Simulation summary

Q: What does r2SCAN with HSE06 band edges give for the point defect Zr_{Mg} in magnesium monoxide?
A: The zero-phonon line for hole capture in charge state +1 is 4.95 eV, the Franck–Condon relaxation energy on hole trapping by the +1 charge state is 1.28 eV, the average phonon energy for hole capture in charge state +1 is 80 meV, the lower limit of the Huang-Rhys parameter for hole capture at q = +1 is 16.0, the classical hole capture barrier (q = +1) is 2.63 eV and the vertical emission energy for radiative hole capture by the +1 state is 3.67 eV.

Q: What does r2SCAN with HSE06 band edges give for the point defect Vac_{Te} in beryllium telluride in F-43m, No. 216 (in the growth that favours it most) (remark: further charges may be stable)?
A: The defect formation energy at the valence band maximum (q = +2) is 1.29 eV, the defect formation energy at the valence band maximum (q = +1) is 2.42 eV, the defect formation energy at the valence band maximum (q = 0) is 3.84 eV, the defect formation energy at the valence band maximum (q = -1) is 6.00 eV and the defect formation energy at the valence band maximum (q = -2) is 8.02 eV.

Task: estimate the PBEsol+SOC result for ZrAgSn2 in P4/nmm.
Answer: v_F,rms 0.49 ×10⁶ m/s, Allen–Dynes logarithmically averaged phonon energy 14 meV, ħω̄_2 16 meV, Eliashberg function moment 2∫ω α²F(ω) dω 100 meV², λ-weighted median phonon energy 16 meV and phonon cutoff energy 24 meV

Task: estimate the r²SCAN result for Al1 Tb1 in Pbcm, No. 57.
Answer: shear modulus G 47.1 GPa, elastic modulus (E) 115 GPa, Poisson's ratio (μ) 0.22, density 6.59 g cm⁻³, hydrostatic bulk modulus 67.6 GPa and Ranganathan–Ostoja-Starzewski anisotropy index 0.13
When it is measured, the density is 6.621 g/cm³ (X-ray density).

Q: What does r²SCAN give for a self-trapped electron in K2ZnSb(SH)S3 in P-1?
A: The polaron binding energy is 0.64 eV, the depth of the level below the bottom of the conduction band is 1.73 eV and the structural distortion energy ΔE_dist is 1.09 eV.

Task: estimate the r²SCAN result for Au2 Ba1 Ge1 S4 in C222_1, No. 20 (at 600 K).
Answer: κ_ph ∥ a 0.92 W/m·K, LTC along the b-axis 0.36 W/m·K and phonon thermal conductivity parallel to c 0.33 W/m·K

Task: estimate the r²SCAN result for Am3 Eu1 O16 V4 in P-4m2, No. 115.
Answer: ΔH_f -3.00 eV/atom

Q: What does r²SCAN give for Ag4 Ba5 Zn1 in P4/mmm, No. 123?
A: The density of electronic states at ε_F is 0.91 per eV per atom.

Task: estimate the HSE06 result for Tm on Cd's site in Ag2CdSiTeSe3 in Cm (remark: 4f levels left out).
Answer: donor level (0/+1) above E_v 1.19 eV and donor level (0/+1) below E_c 0.02 eV

Task: estimate the r²SCAN result for Hf1 Mo7 in Im-3m, No. 229.
Answer: V_zz(Hf) 0.00 ×10²¹ V/m²

Q: What does r²SCAN give for PtSi in I4/mcm?
A: The phonon energy ħω below which 50% of the resistivity ρ(77 K) arises is 9.1 meV.

Task: estimate the r²SCAN result for ordered NbAs0.25P0.75 in Cm, No. 8.
Answer: mean separation ⟨d⟩ between niobium and its 6 closest neighbors 2.565 Å

Q: What does r²SCAN give for the Mössbauer hyperfine parameters of 121Sb in Ca1 O6 Rh1 Sb1 in P-31c, No. 163?
A: The Sb Mössbauer shift δ (w.r.t. InSb) is 7.01 mm/s, the nuclear quadrupole coupling constant of antimony is -2.90 mm/s, the V_zz(Sb) is 6.62 ×10²¹ V/m² and the EFG asymmetry parameter η at the Sb site is 0.51.

Q: What does r²SCAN give for AgSeS in R3m?
A: The σ_abs/V for a small spherical nanoparticle in water at λ = 400–700 nm is 26 μm²/μm³ and the σ_abs/V for a small spherical nanoparticle in water at λ = 700–1350 nm is 21 μm²/μm³.

Q: What does r2SCAN+rVV10 give for Cs1 Hg1 Nd1 Se3 in Cmcm, No. 63?
A: The occupied Se 4p band centre relative to the VBM is -1.59 eV.

Q: What does r2SCAN+rVV10 with HSE06 band edges give for fcc Rh(100) on top of rhombohedral RbNdO2(10-14) (remark: this method failed a lab check: a barrier's change between two metals on one substrate; 4f levels left out)?
A: The n-SBH is 2.06 eV and the p-SBH is 2.73 eV.